Cr2Ba3O8 (C2) by r2SCAN+U => conventional cell volume (26 atoms) 407.9 Å³
CuFeAg2As2O8 (P-4) by DFT-PBEsol => conventional cell volume 192.2 Å³, number of atoms in the cell 14
CuPt3CaBa (R3m) by SevenNet-0 (machine-learned potential) => conventional cell volume (hexagonal axes, Z = 3) 361.1 Å³
MgK2P2S6 (P21/c) by r2SCAN+rVV10 => conventional cell volume (22 atoms) 552.0 Å³, volume per atom 25.09 Å³
PtCoSi (F-43m) by DFT-r2SCAN => conventional cell volume 163.4 Å³, number of atoms in the cell 12
AgK2AsI6 (R3) by r2SCAN+rVV10 => conventional cell volume (hexagonal axes) 1156 Å³, number of atoms in the cell 30
HgS (R3m) by AM05 => conventional cell volume (hexagonal axes) 780.5 Å³, number of atoms in the cell 30
NaSiB3 (R-3m) by DFT-PBE => conventional cell volume (hexagonal axes) 357.9 Å³, number of atoms in the cell 30